Computed values

Calculations on Ba2VO3H in Immm (at 12 GPa) with AM05 yield a largest spin moment on one atom of 1.082 μB. Calculations on MgCd3S4 in P-43m with r²SCAN yield a volume of 24.7 Å³ per atom. With r2SCAN+rVV10 with HSE06 band edges, we obtain for a PtTe contact to single-layer BiOI (remark: this method failed a lab check: a barrier's change between two contacts, against spectra) a hole barrier of 2.08 eV. Calculations on BaLa2PdO5 in P4/mbm with r²SCAN yield a shear modulus of 52.0 GPa, a Young's modulus of 137 GPa, a Poisson ratio of 0.32, a density of 7.09 g/cm³, a hydrostatic bulk modulus of 123 GPa and a universal anisotropy index of 0.22.